DFT results

| Compound | Symmetry | System | Method | Remark | Result | measured |
|---|---|---|---|---|---|---|
| Ir₄HgGa₃ | P4/mmm, #123 | - | LDA | - | R at 589 nm 48.69 %; refractive index at 589 nm 2.897; extinction coefficient at 589 nm 2.720; refractive index at 193 nm 2.360; extinction coefficient at 193 nm 2.266 | - |
| Ta₃SnO₈ | P2, #3 | - | revTPSS | - | R at 589 nm 18.77 %; refractive index at 589 nm 2.487; extinction coefficient at 589 nm 0.295; refractive index at 193 nm 1.950; extinction coefficient at 193 nm 1.628 | - |
| SnPTe3 | P21/m | on the lattice of SnAsTe3 | r2SCAN | - | R at 589 nm 52.07 %; refractive index at 589 nm 3.370; extinction coefficient at 589 nm 3.004; refractive index at 193 nm 0.992; extinction coefficient at 193 nm 1.918 | - |
| Ge4SeTe3 | Pm | - | PBEsol | - | R at 589 nm 69.93 %; refractive index at 193 nm 1.020; extinction coefficient at 193 nm 2.169 | - |
| Ni₈CuAu₃ | P-6m2, #187 | - | PBEsol | - | R at 589 nm 65.11 %; refractive index at 589 nm 2.275; extinction coefficient at 589 nm 3.919; refractive index at 193 nm 1.403; extinction coefficient at 193 nm 1.663 | - |
| Ba2CuO3 | Immm | +3.6% biaxial strain in the (001) plane | r2SCAN | - | R at 589 nm 12.23 %; refractive index at 589 nm 2.054; extinction coefficient at 589 nm 0.181; refractive index at 193 nm 2.075; extinction coefficient at 193 nm 0.665 | - |
| V₅Cr₃ | P4/mmm, #123 | under uniaxial strain of +1% in the [110] direction | PBEsol | - | R at 589 nm 60.79 %; refractive index at 589 nm 4.069; extinction coefficient at 589 nm 3.977; refractive index at 193 nm 0.673; extinction coefficient at 193 nm 2.299 | - |
| AgScF4 | P4/mmm | - | r2SCAN | - | R at 589 nm 6.845 %; refractive index at 589 nm 1.709; extinction coefficient at 589 nm 0.000; refractive index at 193 nm 1.878; extinction coefficient at 193 nm 0.246 | - |
| CaLaPt2Ni6B2 | P6/mmm | -1% biaxial strain in the (0001) plane | r2SCAN | - | R at 589 nm 55.07 %; refractive index at 589 nm 3.147; extinction coefficient at 589 nm 3.289; refractive index at 193 nm 1.360; extinction coefficient at 193 nm 1.824 | - |
| tetragonal dimolybdenum nitride | - | - | MS1 | - | R at 589 nm 56.23 %; refractive index at 589 nm 4.529; extinction coefficient at 589 nm 3.290; refractive index at 193 nm 1.633; extinction coefficient at 193 nm 2.512 | - |
| Cr₂CN | P-6m2, #187 | 1/1 superlattice | PBEsol | - | R at 589 nm 65.75 %; refractive index at 589 nm 3.530; refractive index at 193 nm 2.266; extinction coefficient at 193 nm 2.520 | - |
| NiSi₂P₃ | Cm, #8 | - | PBEsol | - | R at 589 nm 39.39 %; refractive index at 589 nm 3.554; extinction coefficient at 589 nm 1.647; refractive index at 193 nm 1.469; extinction coefficient at 193 nm 2.626 | - |
| cubic perovskite lanthanum aluminate | - | - | HSE06+BSE | - | R at 589 nm 13.87 %; refractive index at 589 nm 2.187 | LaAlO3 (R-3c): refractive index 2 (single crystal, at 611 nm) |
| PdIn2F5 | P4/mmm | - | MVS | doubtful: the k-mesh, or the interpolation on it, may be too coarse | R at 589 nm 5.299 %; refractive index at 589 nm 1.597; extinction coefficient at 589 nm 0.036 | - |